DFT results

Q: What does r2SCAN give for LaLuInF7 (Amm2, #38)?
A: The volume of the conventional unit cell is 365.5 Å³, the number of formula units Z is 2 and the volume per atom is 18.27 Å³.

Q: What does MACE-MPA-0 (machine-learned potential) give for AlHfNbO6 (P42nm, #102)?
A: The cell volume V is 204.3 Å³ and the number of formula units Z is 2.